Calculated properties

We ran SevenNet-l3i5 (machine-learned potential) on monoclinic PtPd<sub>2</sub>Zn<sub>6</sub> in C2/m, monoclinic ((001) plane strained biaxially by -2.25%, remaining dimensions unchanged) and found that its ΔE vs. the undeformed cell is 13.42 meV/atom and its mean biaxial stress (tension positive) is -7.006 GPa.

When tetragonal HfTiSi<sub>2</sub>S<sub>8</sub> in I-4m2, tetragonal (-1.5% uniaxial strain parallel to [100]) is calculated with GGA-PBEsol, the ΔE vs. the undeformed cell is 1.992 meV/atom and the σ (uniaxial, tension positive) is -2.208 GPa.

We ran MACE-MPA-0 (machine-learned potential) on Ba4SiGeS4Se4 in Pm (+1.5% uniaxial strain along [010]) and found that its ΔE vs. the undeformed cell is 0.897 meV/atom and its σ (uniaxial, tension positive) is 0.621 GPa.

We ran SevenNet-0 (machine-learned potential) on D019 Fe<sub>3</sub>Ge ((0001) plane strained biaxially by -3.6%, remaining dimensions unchanged) and found that its ΔE vs. the undeformed cell is 34.30 meV/atom and its mean biaxial stress (tension positive) is -13.89 GPa.

When monoclinic TiS<sub>3</sub> in P2<sub>1</sub>/m, monoclinic (sheared by +1.8% between the [100] and [010] axes) is calculated with r²SCAN+D3(BJ), the ΔE vs. the undeformed cell is 0.660 meV/atom and the shear stress is 0.643 GPa.

When chalcopyrite ZnSnAs<sub>2</sub> (-0.8% uniaxial strain parallel to [001]) is calculated with GGA-PBEsol, the ΔE vs. the undeformed cell is 0.264 meV/atom and the σ (uniaxial, tension positive) is -0.436 GPa.

When powellite (CaMoO<sub>4</sub>) (sheared by +6.75% between the [110] and [001] axes) is calculated with vdW-DF2, the ΔE vs. the undeformed cell is 6.713 meV/atom and the shear stress is 2.259 GPa.

We ran PET-OMat-S (machine-learned potential) on Fe2CrCSn in P4/mmm (-1.5% uniaxial strain along [001]) and found that its ΔE vs. the undeformed cell is 2.728 meV/atom and its σ (uniaxial, tension positive) is -5.036 GPa.

When orthorhombic Ba<sub>4</sub>BiAsO<sub>8</sub> in Cmmm, orthorhombic (+0.75% uniaxial strain parallel to [100]) is calculated with r²SCAN-L, the ΔE vs. the undeformed cell is 0.292 meV/atom and the σ (uniaxial, tension positive) is 0.924 GPa.

When CuAu-ordered CuInS<sub>2</sub> in P-4m2, tetragonal (-0.8% equibiaxial strain in (001)) is calculated with PET-OMAD-S (machine-learned potential), the ΔE vs. the undeformed cell is 0.594 meV/atom and the mean biaxial stress (tension positive) is -0.570 GPa.

We ran r²SCAN on chalcopyrite CuBS<sub>2</sub> (+0.75% equibiaxial strain in (100)) and found that its ΔE vs. the undeformed cell is 0.926 meV/atom and its mean biaxial stress (tension positive) is 1.399 GPa.

When tetragonal V<sub>5</sub>Al<sub>4</sub> in I4/mmm, tetragonal (-1% equibiaxial strain in (110)) is calculated with MACE-MPA-0 (machine-learned potential), the ΔE vs. the undeformed cell is 1.767 meV/atom and the mean biaxial stress (tension positive) is -2.054 GPa.

We ran PET-OMat-S+D3(BJ) (machine-learned potential) on monoclinic RuO<sub>4</sub> in C2/c, monoclinic ((001) plane strained biaxially by +2%, remaining dimensions unchanged) and found that its ΔE vs. the undeformed cell is 1.218 meV/atom and its mean biaxial stress (tension positive) is 0.551 GPa.

When SnO in Pmn21 (+1% biaxial strain in the (001) plane) is calculated with LDA (remark: doubtful: it relaxed to a cell whose proportions differ from the given one's by over 8%), the ΔE vs. the undeformed cell is 0.622 meV/atom and the mean biaxial stress (tension positive) is 0.643 GPa.

When orthorhombic Ce<sub>2</sub>O<sub>2</sub>Cl<sub>5</sub> in Cmmm, orthorhombic (-1.5% equibiaxial strain in (010)) is calculated with GGA-PBEsol, the ΔE vs. the undeformed cell is 4.960 meV/atom and the mean biaxial stress (tension positive) is -2.260 GPa.

When trigonal AuAgPd<sub>2</sub>In<sub>2</sub> in P3m1, trigonal (+2% equibiaxial strain in (0001)) is calculated with r²SCAN (remark: doubtful), the ΔE vs. the undeformed cell is 10.55 meV/atom.